First-principles data

Bi₂GaS₆Sb in #160 | rVV10 | harmonic mean of the directional hole effective masses: 0.791 m0
La₂O₆ScY in #146 | DFT-LDA | harmonic mean of the directional hole effective masses: 1.480 m0 | mixing enthalpy with respect to R-3 LaYO₃ and R-3 LaScO₃: 6.282 meV/atom
CaCsMgRbSb₂ in #6, (2,2) superlattice | DFT (PBEsol) (remark: doubtful) | harmonic mean of the directional hole effective masses: 0.820 m0
LiNa₃Te₂ in #115 | BEEF-vdW | harmonic mean of the directional hole effective masses: 0.658 m0 | Hill shear modulus: 10.88 GPa | Young's modulus E in the Hill approximation: 28.05 GPa | second-order elastic constant C11: 38.33 GPa | second-order elastic constant C12: 13.27 GPa